OFR2 predicts that Ge3Si7 in Imm2 has a computed band gap of 0.52 eV. Measurements on Si0.70Ge0.30 (alloy, amorphous) find an optical gap of 1.5 eV (film, hydrogenated (a-Si1-xGex:H)). r²SCAN + spin-orbit coupling gives silicon ditelluride in P21/c (remark: The undoped crystal's own electrons and holes change the coefficient by 10 μV/K or more up to 10¹⁸ per cm³ at 900 K, and the second set's often at heavier doping and lower temperature too. Those values hang on the gap, and on giving electrons and holes the same relaxation time. r2SCAN usually makes a gap too narrow. HSE06 gives these bands a gap of 1.17 eV) a undoped Seebeck coefficient (best conducting, 600 K) of -272 μV/K, a undoped Seebeck coefficient (best conducting, 900 K) of -270 μV/K, a undoped Seebeck coefficient (second, 600 K) of -80 μV/K and a undoped Seebeck coefficient (third, 900 K) of -96 μV/K. r²SCAN+rVV10 with HSE06 band edges gives a Sn(Sb) center in TiBa4Sb4 in P42/nmc a unpaired electrons (charge 0) of 1 and a unpaired electrons (charge -1) of 0.00. DFT-r2SCAN gives Cu2NiCa in R3m a states at the Fermi level per eV per atom of its element (Ca 3d) of 0.25, a states at the Fermi level per eV per atom of its element (Ni 3d) of 0.57 and a states at the Fermi level per eV per atom of its element (Cu 3d) of 0.11.